1. SrSc2O4 (space group Pnma), holes: HSE06 + spin-orbit coupling thermopower at 600 K for a doping level of 1e+18 cm⁻³ 753 uV/K, thermopower at 600 K for a doping level of 1e+19 cm⁻³ 555 uV/K, thermopower at 600 K for a doping level of 1e+20 cm⁻³ 358 uV/K, thermopower at 600 K for a doping level of 1e+21 cm⁻³ 169 uV/K
2. antifluorite Li2Te (space group Fm-3m): r2SCAN energy separation ΔE to the next valence band 0.00 eV
3. trigonal Mg2SiO4 (space group P-3m1), antimony dopant on a silicon site (Sb_Si), 1 in 6: HSE06 (remark: doubtful: it includes the strain energy of another functional's geometry) substitution energy E_sub 7.20 eV
4. rhombohedral Sr2Ca(PO4)2 (space group R-3m): AFQMC on cohesion (against r2SCAN) AFQMC correction to E_coh -0.06 eV atom⁻¹
5. amorphous Se52As31Te17: r2SCAN+rVV10 (remark: a learned potential made the glass) mass density 4.69 g/cm³
6. CaAgScS3 (space group P21/m): r2SCAN hull distance 80 meV per atom, cohesive energy E_c 4.67 eV atom⁻¹, ρ 3.90 g/cm³
7. WFeSi (space group F-43m), at 300 K: r2SCAN heat-carrier mean free path (median) 160 nm, median group velocity v_g of the heat carriers 3.3 km s⁻¹, median heat-carrier lifetime 41 ps
8. tetragonal K2CoWO2(PO4)2 (space group P41212): r2SCAN+U in-plane (ab) electron effective mass 16 mₑ, electron effective mass m_e* along the c direction 14 mₑ